Computed values

compound & space group & method & lowest optical phonon at the zone centre (negative if imaginary) [cm⁻¹] \\
\hline
monoclinic C14H4Te12 & #4 & PET-OMat-S+D3(BJ) (machine-learned potential) & 17.43 \\